Computed values

Mg2H3F [Imma, No. 74] | PBEsol | average ε∞ 3.269 | direction-averaged CLTE at 300 K 7.321 10⁻⁶/K | mean Gruneisen parameter ⟨γ⟩ (300 K) 0.573 | constant-pressure heat capacity at 300 K 83.94 J/(mol K) | third-law entropy at 298.15 K 76.86 J/(mol K) | directionally averaged long-wavelength refractive index 1.808